{"formula": "Ba2ZnGeO", "sg": "P2_1/m, #11", "xc": "r2SCAN+rVV10 shifted to the HSE06 gap", "theoretical onset above band gap [eV]": 0.15, "onset of direct absorption at 10 per μm [eV]": 1.14, "direct absorption at 589 nm [per μm]": 27, "efficiency of an ideal solar cell 0.5 μm thick by direct absorption [%]": 17.9}
{"formula": "AuBSe2", "sg": "I-42d, #122", "xc": "WC", "formation energy [eV/atom]": 0.1}
{"formula": "MnNi7", "sg": "Fm-3m", "xc": "DFT (PBEsol)", "current weighted mean free path at 300 K [nm]": 39, "currents spin polarisation towards the majority [%]": 73}
{"formula": "Ba3As2P", "sg": "P-62m", "case": "holes", "xc": "r2SCAN+SOC", "remark": "The undoped crystal's own electrons and holes change the coefficient by 10 μV/K or more up to 10¹⁸ per cm³ at 600 K and up to 10²⁰ at 900 K, and the second set's often at heavier doping and lower temperature too. Those values, of which some even have their sign reversed, hang on the gap, and on giving electrons and holes the same relaxation time. r2SCAN usually makes a gap too narrow. HSE06 gives these bands a gap of 0.91 eV", "highest power factor over relaxation time (300 K) [×10¹⁰ W/(m K² s)]": 6.6, "highest power factor over relaxation time (600 K) [×10¹⁰ W/(m K² s)]": 17, "highest power factor over relaxation time (900 K) [×10¹⁰ W/(m K² s)]": 22}
{"formula": "C16H17NO5", "sg": "P-1, #2", "xc": "r2SCAN+SOC", "valence spin splitting [meV]": 0.00, "valence spin splitting coefficient α [eV Å]": 0.00, "conduction spin splitting [meV]": 0.00, "conduction spin splitting coefficient α [eV Å]": 0.00}
{"formula": "AgBi4F13", "sg": "I-4, #82", "xc": "DFT (r2SCAN)", "electron Frohlich coupling": 10.1, "mean longitudinal polar phonon [meV]": 45}
{"formula": "Hf2ZnGa", "sg": "P4/mmm, #123", "xc": "DFT (r2SCAN)", "remark": "doubtful: two programs disagree under PBEsol", "density [g/cm³]": 11.45}
{"formula": "Na2YPuO6", "sg": "R3", "xc": "r2SCAN shifted to the HSE06 gap", "refractive index at 589 nm (across c)": 2.24, "refractive index at 589 nm (along c)": 2.25}